Simulation summary

triclinic Sr32TiV7N32 (space group P1, #1) was studied in r²SCAN (remark: the magnetic order is undecided), where its magnetic moment per formula unit equals 1.00 μB. Within r²SCAN, monoclinic ScSbS3 (space group P21/m, #11) is found to have a magnetic moment per formula unit of 0.00 μB. orthorhombic K2NaFeO3 (space group Cmme, #67) was studied in r²SCAN, where its magnetic moment per formula unit equals 0.00 μB. tetragonal Na2Tl2OBr2 (space group I4/mmm, #139) was studied in rev-vdW-DF2, where its magnetic moment per formula unit equals 0.00 μB. Within r²SCAN, trigonal Eu3Rh2H12 (space group P-3m1, #164) is found to have a magnetic moment per formula unit of 21.00 μB.